PBEsol run on Ti2NbRu3 (Cmmm) finished: cell volume = 349.8 Å³, number of atoms in the cell = 24
HSE06 run on La4Tc3O12 (R-3) finished: unit cell volume (hexagonal axes) = 720.5 Å³, number of atoms in the cell = 57
LDA run on Cs2Ge2O3 (R-3m) finished: volume of the conventional unit cell (hexagonal axes) = 459.0 Å³, number of atoms in the cell = 21
r²SCAN+U run on angelellite (Fe4O3(AsO4)2) finished: unit cell volume (17 atoms) = 191.1 Å³
r2SCAN run on Ti3MoRh2 (P4/mmm) finished: cell volume V (6 atoms) = 90.22 Å³
r²SCAN+U run on Li4PdPuO6 (C2) finished: unit cell volume (24 atoms) = 245.3 Å³
r2SCAN run on Y5Te (Cm) finished: cell volume = 387.8 Å³, number of formula units Z = 2
r2SCAN run on MoCrGaC (P-3m1) finished: volume of the conventional unit cell = 96.32 Å³, number of formula units Z = 2, volume per atom = 12.04 Å³
MACE-MPA-0 (machine-learned potential) run on LaLuO3 (P3m1) finished: unit-cell volume (Z = 1) = 73.37 Å³
PBE run on rock-salt SrS finished: conventional cell volume (Z = 4) = 225.7 Å³, volume per atom = 28.22 Å³
HSE06 run on SrCu2O2 (I4_1/amd) finished: cell volume (20 atoms) = 297.2 Å³, volume per atom = 14.86 Å³
r²SCAN+U run on CaTiSn(PO4)3 (R3c) finished: cell volume V (hexagonal axes, 108 atoms) = 1441 Å³
LDA run on Cs3SO4Br (P-43m) finished: cell volume V (9 atoms) = 250.0 Å³, volume per atom = 27.78 Å³
MACE-MPA-0 (machine-learned potential) run on VFeAs2 (Pmc2_1) finished: volume of the conventional unit cell (8 atoms) = 114.9 Å³
r2SCAN run on Al5P2As3 (Imm2) finished: unit cell volume = 437.4 Å³, number of formula units Z = 2
PBEsol run on rock-salt SnSb (Fm-3m) finished: volume of the unit cell (Z = 4) = 225.8 Å³
Stillinger-Weber (force field) run on Cd5SSe3Te (R3m) finished: cell volume V (hexagonal axes) = 847.2 Å³, number of formula units Z = 3, volume per atom = 28.24 Å³
r2SCAN run on SrAg2Al3 (P6/mmm) finished: unit cell volume = 121.1 Å³, number of atoms in the cell = 6, volume per atom = 20.18 Å³
r2SCAN run on V57Te7 (Im-3m) finished: cell volume = 1786 Å³, number of formula units Z = 2, volume per atom = 13.95 Å³
r²SCAN+rVV10 run on Bi2HfO4Se (P4/mmm) finished: conventional cell volume (8 atoms) = 121.7 Å³
PBEsol+D3(BJ) run on Cu3AsS4 (Pmn2_1) finished: cell volume (16 atoms) = 278.6 Å³
MACE-MPA-0 (machine-learned potential) run on DyLi2Pb (Fm-3m) finished: unit cell volume (Z = 4) = 318.7 Å³
optB88-vdW run on K3Sc3Se2STe3 (Cm) finished: cell volume (Z = 2) = 683.2 Å³
r²SCAN+U run on NiV2O6 (C2/m) finished: cell volume V (18 atoms) = 230.0 Å³
r2SCAN run on Sr2In2Sn3 (C2/m) finished: unit-cell volume (14 atoms) = 425.0 Å³, volume per atom = 30.36 Å³
r²SCAN+rVV10 run on Hf4PbSe8Te2 (P3m1) finished: cell volume = 404.2 Å³, number of formula units Z = 1
revTPSS run on TiTe3 (P4/mmm) finished: volume of the conventional unit cell (4 atoms) = 111.7 Å³
PET-OMAD-S (machine-learned potential) run on CuPtCd4 (P4/mmm) finished: cell volume = 122.5 Å³, number of atoms in the cell = 6
PBEsol run on NiIr2Si2 (C2/m) finished: unit cell volume (Z = 2) = 133.2 Å³
PW91 run on ordered Cd0.4Zn0.6S0.8Te0.2 (R3m) finished: cell volume V (hexagonal axes) = 733.1 Å³, number of atoms in the cell = 30, volume per atom = 24.44 Å³
PBEsol run on In2BP2As (I-4m2) finished: unit cell volume (Z = 2) = 250.0 Å³
r²SCAN+rVV10 run on FrK2Ag3As2 (R-3m) finished: unit cell volume (hexagonal axes) = 686.6 Å³, number of formula units Z = 3